DFT results

| formula | space group | functional | result |
|---|---|---|---|
| LuVO3 | #221 | PBEsol+U | unit cell volume 52.41 Å³; number of formula units Z 1; volume per atom 10.48 Å³ |
| BaSr6Ga4HfTa4O24 | #146 | r2SCAN | volume of the conventional unit cell (hexagonal axes) 1517 Å³; number of atoms in the cell 120; volume per atom 12.64 Å³ |